With HSE06+D3, we obtain for AlCl3 (R-3) (at 1.5 GPa) a volumetric change of -7.582 %.
With HSE06+D3, we obtain for SiH8 (I-4m2) (under an applied pressure of 2 GPa) a volumetric change of -24.84 %.
Calculations on RuCoPbO6 (P312) (under an applied pressure of 4 GPa) with r2SCAN yield a volumetric change of -8.553 %.
Calculations on Ru2PtAl3 (P4/mmm) (under an applied pressure of 5 GPa) with r2SCAN yield a volumetric change of -2.163 %.